Computed values

crystal, space group, functional, result
Al₃BN₄, #156, PET-OMat-S (machine-learned potential), cell volume 76.26 Å³; number of atoms in the cell 8; volume per atom 9.533 Å³
Ti₄SiN₂, #63, HSEsol, cell volume (28 atoms) 326.4 Å³
Ga₁₀FeY₂, #139, PBE, cell volume 496.1 Å³; number of formula units Z 2
CdNaP, #216, AM05, cell volume 257.7 Å³; number of atoms in the cell 12
Ni₄Pt₃MnFe, #44, MACE-MPA-0 (machine-learned potential), cell volume (18 atoms) 234.9 Å³
AuCs₅As₂, #166, r2SCAN, cell volume (hexagonal axes) 970.1 Å³; number of formula units Z 3
double perovskite NbYBa₂O₆, -, BLYP, cell volume (Z = 4) 639.3 Å³
ordered Ge₀.₉Si₀.₁, #160, LDA, cell volume (hexagonal axes) 658.2 Å³; number of atoms in the cell 30